Task: estimate the r²SCAN+rVV10 result for LiTlBa2Mg4W2O8(PO4)4 (space group C2).
Answer: volumetric mass density 5.19 g/cm^3 and cohesive energy per atom 5.70 eV/atom

Q: What does r²SCAN+U give for ZnV3O8 (space group Cm, #8)?
A: The volumetric mass density is 4.19 g/cm^3.

Task: estimate the r²SCAN+U+rVV10 result for AlVSe2O8 (space group P21/c, #14).
Answer: volumetric mass density 4.08 g/cm^3 and energy relative to competing phases 22 meV/atom

Q: What does r2SCAN give for MnFeGa2 (space group P4/mmm, #123)?
A: The volumetric mass density is 7.72 g/cm^3, the energy relative to competing phases is 25 meV/atom, the cohesive energy per atom is 3.55 eV/atom and the D(E_F) is 0.35 per eV per atom.

Task: estimate the r²SCAN+rVV10 result for amorphous arsenic-tellurium-selenium (31 at.% As, 29 at.% Te and 40 at.% Se) (remark: a learned potential made the glass).
Answer: gravimetric density 4.869 g/cm^3, Young's modulus 15.115 GPa, average coordination number 2.367, bond length averaged over all bonds 2.533 angstrom and energy of formation from the elements 0.024 eV/atom

Task: estimate the r²SCAN+rVV10 result for amorphous germanium-tellurium-selenium (18 at.% Ge, 44 at.% Te and 38 at.% Se) (remark: a learned potential made the glass).
Answer: specific mass 4.94 g/cm^3

Experiment gives U3O8 (α, Amm2) a density of 8.3 g/cm³ (theoretical density).
Q: What does r²SCAN+U give for U3O8 (space group P-62m) (no spin)?
A: The volumetric mass density is 8.45 g/cm^3 and the D(E_F) is 1.55 per eV per atom.

Task: estimate the r2SCAN result for cubic antiperovskite Ca3AuN.
Answer: volumetric mass density 4.96 g/cm^3, energy relative to competing phases 33 meV/atom, cohesive energy per atom 3.74 eV/atom and D(E_F) 0.52 per eV per atom

Q: What does r2SCAN give for BaAg2SnSSe3 (space group Cm, #8)?
A: The volumetric mass density is 5.583 g/cm^3, the mean nearest-neighbour distance is 2.620 angstrom, the lattice constant a is 8.488 angstrom, the b-axis lattice constant is 10.23 angstrom, the c-axis lattice parameter is 6.609 angstrom and the cell angle beta (conventional cell) is 129.8 degrees.

Task: estimate the r2SCAN result for Cu3GeF8 (space group C222, #21).
Answer: volumetric mass density 4.27 g/cm^3

Task: estimate the r²SCAN+rVV10 result for U3Sb2Te (space group P-3m1, #164).
Answer: volumetric mass density 9.69 g/cm^3, energy relative to competing phases -10 meV/atom, cohesive energy per atom 5.11 eV/atom and D(E_F) 0.26 per eV per atom

Task: estimate the r²SCAN+rVV10 result for PtInF6 (space group C2/m) (remark: elastically unstable).
Answer: volumetric mass density 6.34 g/cm^3